derived from HSE06, and from the study of a defect (r2SCAN, against HSE06's band edges, with one trapped carrier's self-interaction removed) run on SrLa2O4 (No. 227), La-site Ca (Ca_La) finished: distance of the dopant's acceptor level from the nearer band edge = 0.99 eV